{"formula": "InF3", "sg": "Cmcm", "xc": "DFT-r2SCAN", "unit-cell volume (48 atoms) [Å³]": 860.6}